Simulation summary

According to r2SCAN meta-GGA, rhombohedral KNbO₃ has a position of the strongest Raman peak of 230 cm-1, a % of total integrated Raman intensity in the dominant peak of 38, a Raman efficiency (strongest line) of 3400 ×10⁻⁹ per cm per sr, a total Raman scattering efficiency of 9000 ×10⁻⁹ per cm per sr and an average electronic dielectric constant of 4.87. Measurements on KNbO3 (Amm2) find an electronic permittivity of 4.69.
At the r²SCAN+rVV10 and r²SCAN level, Ba₄In₂Te₂Se₅ (P4/mbm) shows a position of the strongest Raman peak of 157 cm-1, a % of total integrated Raman intensity in the dominant peak of 24, a Raman efficiency (strongest line) of 1500 ×10⁻⁹ per cm per sr, a total Raman scattering efficiency of 6300 ×10⁻⁹ per cm per sr and an average electronic dielectric constant of 6.29.
At the r²SCAN+rVV10 and r²SCAN level, Ga2Te2S (Imm2) shows a position of the strongest Raman peak of 107 cm-1, a % of total integrated Raman intensity in the dominant peak of 43, a Raman efficiency (strongest line) of 6700 ×10⁻⁹ per cm per sr, a total Raman scattering efficiency of 16000 ×10⁻⁹ per cm per sr and an average electronic dielectric constant of 7.94.
According to r2SCAN meta-GGA, t-HfO₂ has a position of the strongest Raman peak of 314 cm-1, a % of total integrated Raman intensity in the dominant peak of 55, a Raman efficiency (strongest line) of 220 ×10⁻⁹ per cm per sr, a total Raman scattering efficiency of 400 ×10⁻⁹ per cm per sr and an average electronic dielectric constant of 4.73. In the lab, HfO2 (phase not stated) shows an electronic permittivity of 4 (from refractive index squared).